DFT results

At the r2SCAN meta-GGA level, BiRuTcO6 (R3) shows a volume of the unit cell (hexagonal axes) of 340.7 Å³, a number of atoms in the cell of 27 and a volume per atom of 12.62 Å³.
At the r2SCAN meta-GGA level, La2ZnIrO6 (P21/c) shows a volume of the unit cell (20 atoms) of 252.0 Å³ and a volume per atom of 12.60 Å³.
According to r2SCAN meta-GGA, KCaZr2F11 (P-1) has a volume of the unit cell of 248.1 Å³ and a number of formula units Z of 1.
At the DFT-LDA level, HfSnTe4 (I-4) shows a volume of the unit cell (Z = 2) of 414.4 Å³.
According to r2SCAN meta-GGA, AgCu5 (Cmmm) has a volume of the unit cell of 149.3 Å³ and a number of atoms in the cell of 12.
According to DFT (PBEsol), Zr2GeO6 (C2/c) has a volume of the unit cell of 778.3 Å³ and a number of atoms in the cell of 72.
At the r2SCAN meta-GGA level, Cu2HgSnTe4 (I-42m) shows a volume of the unit cell of 484.3 Å³ and a number of formula units Z of 2.
At the r2SCAN meta-GGA level, Zr4Ge2Bi (Cmce) shows a volume of the unit cell (Z = 8) of 1186 Å³.
According to r2SCAN meta-GGA, superfluorous phase B (Mg10Si3O14F4) has a volume of the unit cell (Z = 2) of 605.1 Å³.
At the DFT (PBE) level, NaBiO2 (C2/c) shows a volume of the unit cell (Z = 4) of 257.1 Å³.
According to r2SCANh, Mg5SeS4 (I4/m) has a volume of the unit cell (20 atoms) of 362.0 Å³ and a volume per atom of 18.10 Å³.
At the r2SCAN+rVV10 level, In31TcTe16S32 (P1) shows a volume of the unit cell (80 atoms) of 2470 Å³ and a volume per atom of 30.87 Å³.